Calculated properties

According to r2SCAN+rVV10, trigonal SF₆ [P3̄m1] has a hole polaron level above the VBM of 3.36 eV, a self-trapped hole (STH) binding energy of 1.02 eV and a hole polaron hopping barrier of 0.60 eV.